Calculated properties

r2SCAN meta-GGA predicts that the Mn-Be compound MnBe₂ in No. 227 has a net magnetic moment of 0.00 μB per atom. r2SCAN meta-GGA gives the rubidium bismuth oxide Rb₂Bi₂O₅ in No. 55 a net magnetic moment of 0.00 μB per atom. r2SCAN+D4 predicts that TiH₂Se₃ in No. 4 has a net magnetic moment of 0.00 μB per atom. HSEsol gives SrCaP₂Se₆ in No. 146 a net magnetic moment of 0.00 μB per atom. r2SCAN+rVV10 gives Li2CdCl4 in R-3m a net magnetic moment of 0.00 μB per atom. DFT (PBEsol) predicts that LaReSi2 in Cmcm has a net magnetic moment of 0.00 μB per atom. r2SCAN+rVV10 gives Cs3LuCl6 in P21/c a net magnetic moment of 0.00 μB per atom. HSE06 hybrid DFT gives Ca2MgWO6 in P21/c a net magnetic moment of 0.00 μB per atom. PBE+D3(BJ) gives the indium gallium copper oxide InGaCuO₄ in No. 160 a net magnetic moment of 0.15 μB per atom. r2SCAN meta-GGA predicts that Sr5MnO7 in P4/mmm has a net magnetic moment of 0.00 μB per atom. r2SCAN+rVV10 gives Rb₂CaSnPo₄ in No. 10 a net magnetic moment of 0.00 μB per atom. r2SCAN meta-GGA gives BaAl₂Ge₂O₈ in No. 148 a net magnetic moment of 0.00 μB per atom. r2SCANh gives gallium orthotantalate in No. 12 a net magnetic moment of 0.00 μB per atom. DFT (PBE) gives Ru2Rh3Co3 in P3m1 (+3% biaxial strain in the (0001) plane) a net magnetic moment of 0.80 μB per atom. r2SCAN meta-GGA predicts that orthorhombic copper germanium selenide has a net magnetic moment of 0.00 μB per atom. DFT (PBE) predicts that the yttrium cobalt boride YCo₂B₂ in No. 15 has a net magnetic moment of 0.00 μB per atom.